compound  space group  system  theory  remark  result
AgZnGaSe3  Cm, no. 8  uniaxially strained by +0.5% along [010]  DFT (PBEsol)  -  energy relative to the unstrained cell 0.107 meV/atom; uniaxial stress, positive in tension 0.289 GPa; density of states within about 0.2 eV of the Fermi level 0.036 states/eV per atom
orthorhombic CsCuO(010)/cubic Si(111), lattice match 4  -  -  r2SCAN+rVV10 with HSE06 band edges  -  valence offset (film less substrate) -0.0154 eV; conduction offset (film less substrate) 1.06 eV
ordered Mg0.2Hg0.8Te  I-4m2, no. 119  n-type conduction  HSE06 with spin–orbit coupling  -  Seebeck coefficient at 300 K (doping 1e+18 per cm³) -102 μV/K; Seebeck coefficient at 300 K (doping 1e+19 per cm³) -39 μV/K
Sr2Pd2Sn3  C2/m, no. 12  -  DFT (r2SCAN)  metallic, and in good metals electrons carry most of the heat  bulk over shear modulus 2.37; longitudinal sound speed 3.53 km/s; transverse sound speed 1.84 km/s; mean sound speed 2.05 km/s; Debye temperature 208 K; minimum lattice thermal conductivity 0.46 W/(m K)
Pd2AuAl3  P4/mmm  -  DFT (r2SCAN)  -  absorption of a small sphere in water (400 to 700 nm) 19 μm²/μm³; absorption of a small sphere in water (700 to 1350 nm) 6.4 μm²/μm³
SrGa  Pnma, no. 62  -  DFT (r2SCAN)  -  resistivity times mean free path along worst axis 38.0 ×10⁻¹⁶ Ω m²
RbTl3Np2Se6  C2/m, no. 12  -  r2SCAN+rVV10  -  energy above hull 49 meV/atom; cohesive energy 3.99 eV/atom; density 7.33 g/cm³; formation energy with spin-orbit coupling -1.115 eV/atom
Nb2PdTe4  C2/m, no. 12  -  hybrid DFT (HSE06)  -  calculated band gap 0.0 eV
MnCo4Ga3  Pmmm, no. 47  -  DFT (r2SCAN)  -  nearest neighbours (Co–Ga) 2.43 Å; nearest neighbours (Mn–Co) 2.48 Å
sphalerite (ZnS)  -  -  CHGNet 0.3.0 (machine-learned potential)  -  energy relative to the wurtzite structure -4.64 meV/atom
CaNiNpO6  C2/c, no. 15  -  r2SCAN+U  -  formation energy -2.3 eV per atom
Rb2MnHf2Se6  C2/m, no. 12  -  r2SCAN+rVV10  -  volume 29 Å³ per atom